Calculated properties

formula  symmetry  system  method  remark  result
(H3O)CdCl3  Pnma, orthorhombic  -  r2SCAN and r2SCAN+rVV10  -  highest polar LO phonon frequency 3222 cm⁻¹
SrCoP2O7  P2_1/c, monoclinic  at 300 kelvin  r2SCAN+U  -  κ_L along a in a single 100 nm grain 2.2 W/(m·K); lattice thermal conductivity κ_L of an individual 100 nm crystallite along the b axis 2.0 W/(m·K); lattice thermal conductivity along the c axis within a single 100 nm grain 1.8 W/(m·K)
Ca3OTe2  C2/c, monoclinic  -  r2SCAN+rVV10  -  Bader volume averaged over Ca sites 14.3 Å3; Bader volume averaged over O sites 17.9 Å3; Bader volume averaged over Te sites 50.2 Å3
Y4TiO4Se4  C2/m, monoclinic  -  r²SCAN  -  conduction-band effective mass 0.59 m0
bismuth zinc oxide (Bi2ZnO4)  C2/m, monoclinic  -  r2SCAN + SOC  -  undoped Seebeck coefficient at 900 K -582 μV/K
Tl2GeS3  P-1  -  r²SCAN  -  electronic part of the relative permittivity at the r²SCAN level 6.29
vanadium ruthenium germanide (V2RuGe)  Ama2, orthorhombic  -  r²SCAN  -  ħω_p 4.05 eV; r.m.s. Fermi speed 3.91 ×10⁵ m/s; ρλ 12.0 ×10⁻¹⁶ Ω m²; minimum plasma frequency 3.54 eV; ω_p,max 4.32 eV; ρλ along the most favorable axis 10.4 ×10⁻¹⁶ Ω m²
cerium aluminum sulfide (Ce3AlS6)  Cmc2_1, orthorhombic  -  r²SCAN  -  electron density-of-states effective mass 6.7 m0; CB effective density of states at 300 K 4.3e+20 cm^-3; spacing of the two lowest conduction bands in the spin channel of the CBM 0.00 eV; spin splitting between the conduction band edges 0.40 eV; density of states effective mass of holes 17 m0; N_V (300 K) 1.8e+21 cm^-3
intermetallic Ti2IrNi3  R-3m, rhombohedral  -  AM05  -  volume per atom 13 Å³ per atom
intermetallic Rh3PdPt4  I4/mmm, tetragonal  -  r²SCAN  -  formation energy per atom 0.0 eV per atom
Sr4BiO7  P21  -  r2SCAN and HSE06  -  wavenumber of the most intense infrared band 305 cm⁻¹; integrated molar absorption coefficient of the strongest IR band 926 km/mol; total integrated IR intensity 6924 km/mol; highest polar LO phonon frequency 640 cm⁻¹
intermetallic Mg4Ni2Sn5  P2/m, monoclinic  -  r²SCAN  -  C_abs/V of a small sphere in water (400–700 nm) 11 μm²/μm³; C_abs/V of a small sphere in water (700–1350 nm) 2.3 μm²/μm³
La2NiAu  Pmn21  -  r²SCAN  -  mean Bader effective charge Q_B of La 1.31 e; mean Bader effective charge Q_B of Ni -1.12 e; mean Bader effective charge Q_B of Au -1.50 e
intermetallic Y3In5  Cmcm, orthorhombic  -  r²SCAN  -  Bader volume averaged over Y sites 18.1 Å3; Bader volume averaged over In sites 30.4 Å3
tetragonal Mg2TiO4  -  (110) face, terminated by half a layer of Mg over MgTiO3, from the bulk band edges  HSE  -  surface electron affinity 2.1 eV
vertical In2Se3-tet/phosphorene heterostructure of monolayers  -  -  r2SCAN+rVV10 with HSE06 band edges  this method failed a lab check: barrier for holes  valence-band edge of phosphorene above that of In2Se3-tet 0.113 eV
intermetallic NbZn  P4/mmm, tetragonal  -  r²SCAN  -  Nb-4d N(E_F) per eV per Nb atom 0.72; Zn-3d N(E_F) per eV per Zn atom 0.013
InGeAsS  P3m1  -  r2SCAN + SOC  -  valence-band spin splitting 44 meV; spin-splitting energy ΔE (CB) 16 meV; linear spin-splitting coefficient of the conduction band 0.62 eV Å
C2H10Ce2F10N2  C2/c  -  r2SCAN + SOC  -  valence-band spin splitting 0.00 meV; linear-in-k valence-band spin-splitting parameter 0.00 eV Å; spin-splitting energy ΔE (CB) 0.00 meV; linear spin-splitting coefficient of the conduction band 0.00 eV Å
erbium ruthenium phosphide (ErRu2P2)  I4/mmm, tetragonal  -  r²SCAN  -  Fermi-level density of states 0.36 per eV per atom
FeOsC8O8  C2/m, monoclinic  -  r2SCAN+rVV10  -  formation energy per atom -0.7 eV per atom
magnesium titanium oxide (MgTi2O4)  Cmcm, orthorhombic  -  GFN1-xTB (tight binding)  -  near-Fermi-level density of states (DOS, window half-width ≈ 0.4 eV) 0.971 states/eV per atom
C18H14O2N4  C2/c, monoclinic  -  r2SCAN+D4  -  bulk modulus K 13 GPa
intermetallic ScZr6In  P4/mmm, tetragonal  -  r²SCAN  -  resistivity × MFP, worst axis 28.6 ×10⁻¹⁶ Ω m²